1. vaterite-type GdBO$_3$ (space group C2/c), 300 K: DFT-r2SCAN intragrain lattice thermal conductivity along a for a grain size of 100 nm 3.7 W m⁻¹ K⁻¹, intragranular κ$_{lat}$ along the b axis (grain size 100 nm) 3.4 W m⁻¹ K⁻¹, grain-interior phonon thermal conductivity parallel to c at 100 nm grain size 4.1 W m⁻¹ K⁻¹
2. (001) orthorhombic GeSe surface: r2SCAN+D4 specific surface energy 0.31 J/m^2
3. Y$_2$GaGe (space group Amm2): DFT-r2SCAN D(E$_F$) 0.35 per eV per atom
4. Pt$_2$Cu$_5$Zn (space group Pbam): DFT-r2SCAN unscreened Drude ħω_p 5.93 eV, lowest principal unscreened plasma frequency 5.84 eV, −Re(ε)/Im(ε) at a wavelength of 633 nm 0.67, solar absorptance α$_s$ (opaque) 32 %, light transmittance τ$_v$ of a 10 nm layer 26 %, width of the photon-energy range with hyperbolic dispersion 0.00 eV